formula & symmetry & functional & result \\
\hline
C2In2TaV3 & P3m1 & MS0 & unit cell volume 110.3 Å³; number of formula units Z 1 \\
MgRh2Y2 & P4/mbm & DFT (PBEsol) & unit cell volume (10 atoms) 205.3 Å³ \\
As2BaPd & Cmcm & r2SCAN meta-GGA & conventional cell volume (Z = 4) 377.9 Å³ \\
MoSe3TeW & P3m1 & rev-vdW-DF2 & unit cell volume 130.1 Å³; number of formula units Z 1 \\
Ca2Cl5Rb & Immm & r2SCAN meta-GGA & unit cell volume (16 atoms) 434.8 Å³; volume per atom 27.17 Å³ \\
Ba2NbO6Tl & I4/m & MACE-MPA-0+D3(BJ) (machine-learned potential) & cell volume 307.2 Å³; number of formula units Z 2 \\
LaNi2Ge2 & I4/mmm & DFT (PBEsol) & unit cell volume 168.8 Å³; number of formula units Z 2; volume per atom 16.88 Å³ \\
fluorite-type LaH2 & Fm-3m & DFT (PBE) & volume of the conventional unit cell (12 atoms) 181.2 Å³ \\
AlCo2Ta & Fm-3m & SevenNet-0 (machine-learned potential) & volume of the conventional unit cell (16 atoms) 211.2 Å³ \\
B2CoO16S4 & P21/c & r2SCAN+U & cell volume 542.3 Å³; number of atoms in the cell 46; volume per atom 11.79 Å³ \\
BiHg3Br3 & P31m & r2SCAN+D4 & unit-cell volume 223.8 Å³; number of formula units Z 1; volume per atom 31.97 Å³ \\
dhcp palladium & - & MEAM (force field) & unit-cell volume (4 atoms) 58.87 Å³ \\